Computed values

r2SCAN shifted to the HSE06 gap gives Na2CeO3 (sodium cerate) (C2/m) a refractive index at 589 nm (perpendicular to the ab plane) of 1.83, a refractive index at 589 nm (along b) of 1.95 and a refractive index at 589 nm (along a) of 1.96. r2SCAN + SOC gives CaGa2 (P63/mmc) (remark: The undoped crystal's own electrons and holes change the coefficient by 10 μV/K or more up to 10²⁰ per cm³ at 300 K, up to 10²⁰ at 600 K and up to 10²¹ at 900 K, and the second set's often at heavier doping and lower temperature too. Those values, of which some even have their sign reversed, hang on the overlap, and on giving electrons and holes the same relaxation time. r2SCAN can close a real gap. HSE06 gives these bands no gap) a undoped conductivity over relaxation time (a, 300 K) of 91 ×10¹⁸ per Ω m s, a undoped conductivity over relaxation time (a, 600 K) of 94 ×10¹⁸ per Ω m s, a undoped conductivity over relaxation time (a, 900 K) of 99 ×10¹⁸ per Ω m s, a undoped conductivity over relaxation time (c, 300 K) of 43 ×10¹⁸ per Ω m s, a undoped conductivity over relaxation time (c, 600 K) of 45 ×10¹⁸ per Ω m s and a undoped conductivity over relaxation time (c, 900 K) of 49 ×10¹⁸ per Ω m s. LDA (VWN) predicts that AlMo (I4_1/amd) has a density of states within about 0.4 eV of the Fermi level of 0.370 states/eV per atom. DD-RSH-CAM gives Cs2BeI4 (P21/m) a computed band gap by DD-RSH-CAM of 6.38 eV. r2SCAN gives YAlS3 (Pnma) (at 300 K) a median free path (heat carriers) of 15 nm, a median speed (heat carriers) of 2.9 km/s and a median lifetime (heat carriers) of 4.8 ps. r2SCAN gives Mn4Ir7Ge6 (Im-3m) a states at Fermi level with spin-orbit coupling of 0.35 per eV per atom. r2SCAN gives BaSr2F8 (Cm) an electrons per atom (filled shells, Ba 5p) of 6.0, a band centre from the valence band top (filled shells, Ba 5p) of -8.37 eV, an electrons per atom (filled shells, F 2p) of 5.6 and a band centre from the valence band top (filled shells, F 2p) of -1.28 eV. r2SCAN gives Nb4ZnGaC2 (P-6m2) an interband ε2 (0.5 eV) of 46, an interband ε2 (0.75 eV) of 34, an interband ε2 (1 eV) of 37, an interband ε2 (1.25 eV) of 34, an interband ε2 (1.5 eV) of 27 and an interband ε2 (2 eV) of 15.